Rh6SrB4 in P6/mmm by r2SCAN meta-GGA → volume of the unit cell (Z = 1) 154.7 Å³
AlB2P3 in P3m1 by PET-OMat-S (machine-learned potential) → volume of the unit cell (6 atoms) 86.82 Å³
ZnTe (zinc telluride) in P6222 by PET-OMAD-S (machine-learned potential) → volume of the unit cell (6 atoms) 151.1 Å³
fcc copper by RPBE → volume of the unit cell 49.60 Å³, number of atoms in the cell 4
InMnCu2 in Fm-3m by r2SCAN meta-GGA → volume of the unit cell 235.0 Å³, number of formula units Z 4, volume per atom 14.69 Å³
MoNbSe4 in Pmma by HSE06+D3(BJ) → volume of the unit cell 234.2 Å³, number of atoms in the cell 12
B2 AlPd by optB88-vdW → volume of the unit cell 29.36 Å³, number of atoms in the cell 2
Ti2Co in I4/mmm by DFT (PBE) → volume of the unit cell (6 atoms) 86.16 Å³
Ag3BrI2 in P-3m1 by WC → volume of the unit cell (6 atoms) 156.7 Å³
GaIn3 in Imm2 by r2SCAN meta-GGA → volume of the unit cell 197.2 Å³, number of formula units Z 2
AlRuBi2O6 in P4/mmm by DFT (PBEsol) → volume of the unit cell (Z = 1) 113.7 Å³
NiFe2B in Pnma by r2SCAN meta-GGA → volume of the unit cell 155.8 Å³, number of atoms in the cell 16, volume per atom 9.740 Å³
AlGaSb2 in R3m by DFT (PBE) → volume of the unit cell (hexagonal axes, 12 atoms) 359.9 Å³, volume per atom 30.00 Å³
SeBr2Cl3F6 in C2/m by r2SCAN+rVV10 → volume of the unit cell (Z = 2) 535.0 Å³, volume per atom 22.29 Å³
CaTa2O6 (calcium metatantalate) in P-31m by r2SCANh → volume of the unit cell (9 atoms) 119.2 Å³
Sc2AgNaTe2Se2 in P4/mmm by DFT-LDA → volume of the unit cell 180.3 Å³, number of atoms in the cell 8
CrK2As2 in Ibam by r2SCAN+rVV10 → volume of the unit cell 589.2 Å³, number of atoms in the cell 20
ZnMgO2 in P3m1 by DFT (PBEsol) → volume of the unit cell 47.43 Å³, number of formula units Z 1, volume per atom 11.86 Å³
NbSnPb in Cc by DFT (PBEsol) → volume of the unit cell (Z = 8) 546.8 Å³, volume per atom 22.78 Å³
GaTi3 in P4/mmm by r2SCAN meta-GGA → volume of the unit cell (Z = 1) 66.01 Å³
AuHf2Si2 in P4/mbm by r2SCAN meta-GGA → volume of the unit cell (Z = 2) 168.4 Å³
YKS2 in R-3m by r2SCAN meta-GGA → volume of the unit cell (hexagonal axes) 310.7 Å³, number of atoms in the cell 12, volume per atom 25.89 Å³
KNaNpO3 in C2/m by r2SCAN meta-GGA → volume of the unit cell (72 atoms) 1134 Å³, volume per atom 15.75 Å³
ThCr2Si2-type Co2ScSi2 by r2SCAN meta-GGA → volume of the unit cell (10 atoms) 133.9 Å³